DFT results

| Crystal | Space group | System | Functional | Remark | Result |
|---|---|---|---|---|---|
| KNaLaNbO5 | P4/nmm | Na on K's site, in the growth that favours it most | r²SCAN with HSE06 band edges | further charges may be stable | defect formation energy at mid-gap 0.39 eV |
| CaEuNCl | R3m, no. 160 | - | DFT-r2SCAN | - | absolute value of the nuclear quadrupole coupling constant of europium 82.2 MHz; highest Eu NQR frequency 24.6 MHz; electric field gradient (EFG) V_zz at nitrogen nuclei 0.96 ×10²¹ V/m²; electric field gradient asymmetry η at the nitrogen nucleus 0.00; absolute value of the nuclear quadrupole coupling constant of nitrogen 0.474 MHz; highest N NQR frequency 0.356 MHz |
| SrAl₂S₄ | Cccm, no. 66 | (011) slab, outermost layer 2 S, subsurface Al | DFT-r2SCAN | - | surface energy σ 0.27 J/m^2 |
| orthorhombic PdS₂ | Pbca, no. 61 | 300 K | r²SCAN+rVV10 | - | 100 × F_cubic/F_harmonic at classical thermal displacements 15; four-phonon percentage of the total scattering rate of heat-carrying phonons 9; coherences' conductivity κ_C as a percentage of total lattice thermal conductivity 0.00 |